- B2 YCd (Pm-3m): DFT (r2SCAN) unscreened plasma energy of free electrons 4.35 eV, lowest plasmon 12.18 eV, sunlight absorbed by an opaque piece 48 %, daylight through a 10 nm film 29 %, mean interband ε2 from 800 to 2500 nm 12
- intermetallic VMoRh (P4/nmm): DFT (r2SCAN) unscreened plasma energy of free electrons 4.58 eV, least unscreened plasma energy over polarisations 3.13 eV, lowest plasmon 11.89 eV, sunlight absorbed by an opaque piece 34 %, daylight through a 10 nm film 10 %, width of hyperbolic range 0.00 eV
- potassium magnesium bromide K2MgBr6 (C2/m): r2SCAN+rVV10 unscreened plasma energy of free electrons 3.51 eV, least unscreened plasma energy over polarisations 0.04 eV, lowest plasmon 3.69 eV, interband onset 7.28 eV, width of clear window above plasmon 3.59 eV, plasmonic quality −ε1/ε2 at 633 nm 0.90
- intermetallic SrAu2InAl (P4/nmm): DFT (r2SCAN) unscreened plasma energy of free electrons 5.16 eV, least unscreened plasma energy over polarisations 3.51 eV, lowest plasmon 8.28 eV, plasmonic quality −ε1/ε2 at 633 nm 1.0, sunlight absorbed by an opaque piece 27 %, daylight through a 10 nm film 30 %
- Y2Rh3Si (R-3m): DFT (r2SCAN) unscreened plasma energy of free electrons 4.44 eV, least unscreened plasma energy over polarisations 3.55 eV, lowest plasmon 15.09 eV, sunlight absorbed by an opaque piece 40 %, daylight through a 10 nm film 20 %, width of hyperbolic range 0.00 eV
- intermetallic Sc4Mg5Ag2 (P2/m): DFT (r2SCAN) unscreened plasma energy of free electrons 3.27 eV, least unscreened plasma energy over polarisations 2.72 eV, lowest plasmon 11.33 eV, plasmonic quality −ε1/ε2 at 633 nm 0.60, sunlight absorbed by an opaque piece 34 %, daylight through a 10 nm film 33 %
- Mg2NiRuAs2 (Ibam): DFT (r2SCAN) unscreened plasma energy of free electrons 2.88 eV, least unscreened plasma energy over polarisations 2.78 eV, lowest plasmon 18.29 eV, sunlight absorbed by an opaque piece 54 %, daylight through a 10 nm film 42 %, width of hyperbolic range 0.00 eV
- lanthanum iridium copper silicide La2Ir4CuSi3 (P-4m2): DFT (r2SCAN) unscreened plasma energy of free electrons 3.28 eV, least unscreened plasma energy over polarisations 2.07 eV, lowest plasmon 16.16 eV, sunlight absorbed by an opaque piece 46 %, daylight through a 10 nm film 23 %, width of hyperbolic range 0.00 eV
- nickel boride Ni2B (P-1): DFT (r2SCAN) unscreened plasma energy of free electrons 4.52 eV, least unscreened plasma energy over polarisations 3.61 eV, lowest plasmon 21.60 eV, plasmonic quality −ε1/ε2 at 633 nm 0.13, sunlight absorbed by an opaque piece 41 %, daylight through a 10 nm film 27 %
- yttrium tin silicide Y2SnSi2 (P4/mbm): DFT (r2SCAN) unscreened plasma energy of free electrons 3.47 eV, least unscreened plasma energy over polarisations 3.18 eV, lowest plasmon 14.81 eV, plasmonic quality −ε1/ε2 at 633 nm 0.16, sunlight absorbed by an opaque piece 40 %, daylight through a 10 nm film 22 %
- SrPdAgGa2 (P4/nmm): DFT (r2SCAN) unscreened plasma energy of free electrons 5.46 eV, least unscreened plasma energy over polarisations 3.96 eV, lowest plasmon 11.73 eV, plasmonic quality −ε1/ε2 at 633 nm 1.4, sunlight absorbed by an opaque piece 27 %, daylight through a 10 nm film 39 %
- barium hafnium sulfide BaHf4S8 (R-3m): r2SCAN+rVV10 unscreened plasma energy of free electrons 2.91 eV, least unscreened plasma energy over polarisations 0.74 eV, lowest plasmon 1.49 eV, width of clear window above plasmon 1.12 eV, sunlight absorbed by an opaque piece 66 %, daylight through a 10 nm film 90 %
- barium lanthanum titanium oxide BaLaTi2O6 (P4/mmm): r2SCAN+U unscreened plasma energy of free electrons 2.69 eV, least unscreened plasma energy over polarisations 2.62 eV, lowest plasmon 1.21 eV, width of clear window above plasmon 2.95 eV, sunlight absorbed by an opaque piece 76 %, daylight through a 10 nm film 93 %
- intermetallic Y3Pd2Ag (P4/mmm): DFT (r2SCAN) unscreened plasma energy of free electrons 5.34 eV, least unscreened plasma energy over polarisations 4.66 eV, lowest plasmon 10.97 eV, plasmonic quality −ε1/ε2 at 633 nm 0.81, sunlight absorbed by an opaque piece 38 %, daylight through a 10 nm film 53 %
- intermetallic Hf2ZrNi (P4/mmm): DFT (r2SCAN) unscreened plasma energy of free electrons 4.03 eV, least unscreened plasma energy over polarisations 3.83 eV, lowest plasmon 9.38 eV, plasmonic quality −ε1/ε2 at 633 nm 0.29, sunlight absorbed by an opaque piece 36 %, daylight through a 10 nm film 23 %
- intermetallic MgZr4Ir5 (P4/mmm): DFT (r2SCAN) unscreened plasma energy of free electrons 5.21 eV, least unscreened plasma energy over polarisations 1.73 eV, lowest plasmon 14.40 eV, plasmonic quality −ε1/ε2 at 633 nm 0.12, sunlight absorbed by an opaque piece 41 %, daylight through a 10 nm film 32 %